{"formula": "Mg2Cd3S4Se", "sg": "R3m", "xc": "HSE06", "unit cell volume (hexagonal axes) [Å³]": 751.0, "number of formula units Z": 3}
{"formula": "rhombohedral AgAsSSe", "sg": "R3m", "xc": "HSE06", "unit cell volume (hexagonal axes, 12 atoms) [Å³]": 242.3}
{"formula": "NbRhGe", "sg": "P-62m", "xc": "r2SCAN+rVV10", "unit cell volume [Å³]": 137.9, "number of formula units Z": 3}
{"formula": "orthorhombic Cu2I4Mg", "sg": "Cmmm", "xc": "r²SCAN", "unit cell volume [Å³]": 390.0, "number of formula units Z": 2}
{"formula": "WC-type NbN", "sg": "P-6m2", "xc": "PBEsol", "unit cell volume (2 atoms) [Å³]": 21.44, "volume per atom [Å³]": 10.72}
{"formula": "monoclinic HgO6V2", "sg": "C2/m", "xc": "PBE", "unit cell volume (18 atoms) [Å³]": 278.8}
{"formula": "trigonal As2LaLiZn", "sg": "P3m1", "xc": "r2SCAN+rVV10", "unit cell volume (Z = 1) [Å³]": 109.5}
{"formula": "orthorhombic B2CN2", "sg": "Pmn21", "xc": "HSE06", "unit cell volume [Å³]": 115.8, "number of formula units Z": 4}
{"formula": "tetragonal GeSc2Te4", "sg": "I-4m2", "xc": "MACE-MPA-0 (machine-learned potential)", "unit cell volume (14 atoms) [Å³]": 414.7}
{"formula": "tetragonal AgBaPdSn2", "sg": "P4/nmm", "xc": "r²SCAN", "unit cell volume (Z = 2) [Å³]": 255.0, "volume per atom [Å³]": 25.50}
{"formula": "trigonal Sn7Zr10", "sg": "P-31m", "xc": "PET-OMat-S (machine-learned potential)", "unit cell volume (17 atoms) [Å³]": 388.4}
{"formula": "trigonal Mg2S3SeZn2", "sg": "P3m1", "xc": "LAK", "remark": "doubtful: the cell isn't fully relaxed", "unit cell volume [Å³]": 178.8, "number of formula units Z": 1, "volume per atom [Å³]": 22.35}